First-principles data

[r2SCAN+rVV10] Al4PbCaSi4O16 [P-3, trigonal]: unit cell volume = 343.7 Å³, number of atoms in the cell = 26
[LAK] Cd3BeTe4 [P-43m, cubic]: unit cell volume = 267.7 Å³, number of atoms in the cell = 8, volume per atom = 33.46 Å³